Calculations on LiCa<sub>4</sub>MnRu<sub>2</sub>O<sub>12</sub> (space group P2<sub>1</sub>/c, no. 14) with HSE06 yield a HSE06 band gap of 0.00 eV.
Calculations on Cr<sub>2</sub>ReO<sub>6</sub> (space group P4<sub>2</sub>/mnm, no. 136) with HSE06 yield a HSE06 band gap of 1.36 eV.
Calculations on Cu<sub>2</sub>MnO<sub>4</sub> (space group Imma, no. 74) with HSE06 yield a HSE06 band gap of 0.31 eV.
Calculations on TiNbO<sub>4</sub> (space group C2/m, no. 12) with HSE06 yield a HSE06 band gap of 0.91 eV.
With HSE06, we obtain for CsMnO<sub>2</sub> (space group I-42d, no. 122) a HSE06 band gap of 0.00 eV.